* monoclinic strontium gallium oxide (Sr5Ga6O14) (P21/c): DFT-r2SCAN electron effective mass mn* (density of states) 0.37 mₑ, NC (300 K) 5.7e+18 cm⁻³, spacing of the two lowest CBs 1.31 eV, hole eff. mass 13 mₑ, valence-band density-of-states effective mass 13 mₑ, hole effective density of states (Nv) at 300 K 1.1e+21 cm⁻³
* orthorhombic calcium scandium sulfide (CaSc2S4) (Pnma): DFT-r2SCAN electron effective mass mn* (density of states) 0.83 mₑ, NC (300 K) 1.9e+19 cm⁻³, spacing of the two lowest CBs 0.17 eV, hole eff. mass 0.80 mₑ, valence-band density-of-states effective mass 1.3 mₑ, hole effective density of states (Nv) at 300 K 3.6e+19 cm⁻³
* trigonal Pu2O2(CN2) (P-3m1): DFT-r2SCAN electron effective mass mn* (density of states) 17 mₑ, NC (300 K) 1.7e+21 cm⁻³, separation between the lowest conduction band and the next one of the same spin 0.16 eV, hole eff. mass 17 mₑ, valence-band density-of-states effective mass 16 mₑ, hole effective density of states (Nv) at 300 K 1.6e+21 cm⁻³
* rhombohedral barium mercury oxide (Ba2HgO3) (R-3m): DFT-r2SCAN electron effective mass mn* (density of states) 3.3 mₑ, NC (300 K) 1.5e+20 cm⁻³, spacing of the two lowest CBs 1.00 eV, hole eff. mass 3.4 mₑ, valence-band density-of-states effective mass 7.9 mₑ, hole effective density of states (Nv) at 300 K 5.6e+20 cm⁻³
* hexagonal P4O10 (R3c): r2SCAN+rVV10 electron effective mass mn* (density of states) 0.67 mₑ, NC (300 K) 1.4e+19 cm⁻³, spacing of the two lowest CBs 1.34 eV, hole eff. mass 39 mₑ, valence-band density-of-states effective mass 36 mₑ, hole effective density of states (Nv) at 300 K 5.4e+21 cm⁻³
* MnB2O4 (C2/c): r2SCAN+U electron effective mass mn* (density of states) 14 mₑ, NC (300 K) 1.3e+21 cm⁻³, separation between the lowest conduction band and the next one of the same spin 0.00 eV, hole eff. mass 3.9 mₑ, valence-band density-of-states effective mass 3.6 mₑ, hole effective density of states (Nv) at 300 K 1.7e+20 cm⁻³
* monoclinic C5H5BrCuN3O2 (P21/c): r2SCAN+rVV10 electron effective mass mn* (density of states) 19 mₑ, NC (300 K) 2.1e+21 cm⁻³, spacing of the two lowest CBs 0.00 eV, hole eff. mass 2.4 mₑ, valence-band density-of-states effective mass 3.4 mₑ, hole effective density of states (Nv) at 300 K 1.6e+20 cm⁻³
* orthorhombic Ba4GaON3 (Pbca): DFT-r2SCAN electron effective mass mn* (density of states) 0.85 mₑ, NC (300 K) 2e+19 cm⁻³, spacing of the two lowest CBs 0.00 eV, hole eff. mass 1.4 mₑ, valence-band density-of-states effective mass 3.4 mₑ, hole effective density of states (Nv) at 300 K 1.6e+20 cm⁻³